First-principles data

When Sn substituting for Al in ScAl2Si (space group P4/mmm) (1 in 16) is calculated with r2SCAN, the energy of substitution is 0.54 eV.

When CsAgBaBr4 (cesium silver barium bromide) (space group P21/m) is calculated with r²SCAN+rVV10, the mean Bader basin volume V_Bader of Cs is 39.5 Å3, the mean Bader basin volume V_Bader of Ag is 22.7 Å3, the mean Bader basin volume V_Bader of Ba is 27.8 Å3 and the mean Bader basin volume V_Bader of Br is 39.7 Å3.

When V5SiB2 (space group I4/mcm) is calculated with r2SCAN, the V 3d partial density of states at the Fermi level per eV per V atom is 0.60, the Si 3p partial density of states at the Fermi level per eV per Si atom is 0.035 and the B 2p partial density of states at the Fermi level per eV per B atom is 0.055.

We ran r2SCAN on Cs2Cm2O5 (space group P2/m) and found that its volume per atom is 19.0 Å^3/atom.

When Sc2Ti2BiSb (scandium titanium bismuth antimonide) (space group I4mm) is calculated with r2SCAN, the bare plasma frequency ωpl is 2.21 eV, the root mean square (RMS) electron velocity on the Fermi surface is 2.57 ×10⁵ m/s, the ρ0λ product is 27.4 ×10⁻¹⁶ Ω m², the ωp,min is 1.77 eV, the maximum plasma frequency is 2.40 eV and the ρλ along the most favorable axis is 23.3 ×10⁻¹⁶ Ω m².

When ScIn2AlO6 (space group R3) (at 600 K) is calculated with r2SCAN, the cubic anharmonic force as a percentage of the harmonic force at classical thermal displacements is 20, the four-phonon percentage of the total scattering rate of heat-carrying phonons is 7 and the percentage contribution of tunneling to thermal conductivity is 11.

We ran HSE06 on BaIr2O6 (barium iridium oxide) (space group P-31m) and found that its theoretical min. direct gap is 1.38 eV.

We ran r2SCAN on NiRhGe (space group Pnma) and found that its formation energy is -0.43 eV/atom.

We ran r2SCAN on BaSnGe (space group P3m1) and found that its bulk modulus K is 42 GPa.

When BaLu2O4 (barium lutetium oxide) (space group Fd-3m) (at 300 K) is calculated with r2SCAN, the frequency below which phonons contribute 50% of κL is 42 1/cm and the frequency below which phonons contribute 90% of κL is 116 1/cm.

When Ba2HgSbBi (space group Cmc21) (+1.5% biaxial strain in the (001) plane) is calculated with r2SCAN, the volume per atom is 39.5 Å^3/atom.

We ran r2SCAN on RbLiZrS3 (rubidium lithium zirconium sulfide) (space group Cmcm) and found that its energy above the convex hull is 0.0 meV atom⁻¹, its cohesive energy Ec is 4.55 eV/atom and its ρ is 3.34 g/cc.

When Li5Ti4Nb5SiO25 (space group P1) is calculated with r2SCAN, the volume per atom is 11.8 Å^3/atom.

We ran r²SCAN+rVV10 on orthorhombic BaZnOS(010) with a cubic LaCd(100) overlayer and found that its shortest interatomic distance across the interface is 2.95 angstrom and its interface dipole barrier is -0.260 eV.

We ran r²SCAN+U on FeSc2NpO8 (iron scandium neptunium oxide) (space group Cmmm) and found that its energy separation to the next valence band of the same spin is 0.00 eV.

When shandite Rh3Sn2S2 is calculated with r2SCAN, the mean Bader charge on rhodium atoms is -0.16 e, the mean Bader charge on tin atoms is 0.85 e and the mean Bader charge on sulfur atoms is -0.60 e.

When SnSi2O6 (space group C2/c) is calculated with r2SCAN, the ρ is 4.12 g/cc, the decomposition energy (negative if stable) is 52 meV atom⁻¹ and the cohesive energy Ec is 5.88 eV/atom.

We ran HSE06 on intermetallic Zr3Ni2Ga (space group P4/mmm) and found that its bulk modulus K is 130 GPa.

We ran r2SCAN on a Ce dopant on a Ta site (Ce_Ta) in anti-CdI2-type tantalum hemicarbide (1 in 18) and found that its energy of substitution is 3.30 eV.

When YCu3O4 (yttrium copper oxide) (space group Pm-3n) is calculated with r2SCAN, the net magnetization is 0.00 μB per atom.

When Ag2TiSbSe4 (space group Imma) is calculated with r²SCAN+rVV10, the ρ is 6.63 g/cc, the decomposition energy (negative if stable) is 107 meV atom⁻¹, the cohesive energy Ec is 3.60 eV/atom and the total density of states (TDOS) at EF is 0.10 per eV per atom.

We ran r2SCAN on intermetallic CaScPt2Zn2 (space group P-3m1) and found that its ρλ along the worst axis is 17.8 ×10⁻¹⁶ Ω m².

We ran r2SCAN on intermetallic Ag2Au4Ga3 (space group Cmce) and found that its real part ε1 of the complex permittivity for 633 nm light is -17 and its Im(ε) at 633 nm is 16.

When MgPtO3 (magnesium platinum oxide) (space group R3c) is calculated with HSE06, the theoretical Eg is 2.82 eV.